Calculated properties

When a substitutional Mg impurity at the Cu site (Mg(Cu)) in CuAuGa2O4 (#187) (in the growth regime where the defect forms most readily) is calculated with r2SCAN with HSE06 band edges (remark: further charges may be stable), the formation energy E_f of the defect with charge +1 for a Fermi level at the top of the valence band is 2.07 eV and the formation energy E_f of the defect with charge 0 for a Fermi level at the top of the valence band is 3.51 eV.
When a N vacancy defect (v(N)) in C8H4F3N (#14) (equilibrated with the crystal's decomposition phases) is calculated with r2SCAN+rVV10 with HSE06 band edges, the formation energy E_f of the defect with charge +1 for a Fermi level at the top of the valence band is 2.07 eV, the formation energy E_f of the defect with charge 0 for a Fermi level at the top of the valence band is 3.04 eV and the formation energy E_f of the defect with charge -1 for a Fermi level at the top of the valence band is 7.46 eV.
When Li on Zn's site in CsTmZnSe3 (Cmcm) (in the growth that favours it most) is calculated with r2SCAN+rVV10 with HSE06 band edges (remark: further charges may be stable), the formation energy E_f of the defect with charge +1 for a Fermi level at the top of the valence band is 1.02 eV, the formation energy E_f of the defect with charge 0 for a Fermi level at the top of the valence band is 0.77 eV and the formation energy E_f of the defect with charge -1 for a Fermi level at the top of the valence band is 1.00 eV.
When a substitutional Mn impurity at the Sc site (Mn(Sc)) in scandium carbodiimide (#167) (equilibrated with the crystal's decomposition phases) is calculated with r2SCAN with HSE06 band edges, the formation energy E_f of the defect with charge +1 for a Fermi level at the top of the valence band is -0.41 eV and the formation energy E_f of the defect with charge -1 for a Fermi level at the top of the valence band is 3.20 eV.
We ran r2SCAN with HSE06 band edges on F on S's site in HfOS (P213) (in the growth that favours it most) and found that its formation energy E_f of the defect with charge +1 for a Fermi level at the top of the valence band is -1.77 eV and its formation energy E_f of the defect with charge 0 for a Fermi level at the top of the valence band is 2.18 eV.
When interstitial H in Sr2ZnS3 (Pnma) (in the growth that favours it most) is calculated with r2SCAN with HSE06 band edges, the formation energy E_f of the defect with charge +1 for a Fermi level at the top of the valence band is -0.04 eV and the formation energy E_f of the defect with charge -1 for a Fermi level at the top of the valence band is 3.73 eV.
When a substitutional S impurity at the O site (S(O)) in bismuth oxyiodate (#29) (lattice site 4a (0.15 0.7 0.23), host decomposition products as atomic reservoirs) is calculated with r2SCAN+rVV10 with HSE06 band edges (remark: further charges may be stable), the formation energy E_f of the defect with charge +3 for a Fermi level at the top of the valence band is 4.09 eV, the formation energy E_f of the defect with charge +2 for a Fermi level at the top of the valence band is 4.80 eV, the formation energy E_f of the defect with charge +1 for a Fermi level at the top of the valence band is 7.35 eV and the formation energy E_f of the defect with charge 0 for a Fermi level at the top of the valence band is 8.67 eV.
We ran r2SCAN with HSE06 band edges on a substitutional Cu impurity at the Mg site (Cu(Mg)) in α-magnesium arsenide (in the growth regime where the defect forms most readily) (remark: further charges may be stable) and found that its formation energy E_f of the defect with charge 0 for a Fermi level at the top of the valence band is 1.21 eV and its formation energy E_f of the defect with charge -1 for a Fermi level at the top of the valence band is 2.01 eV.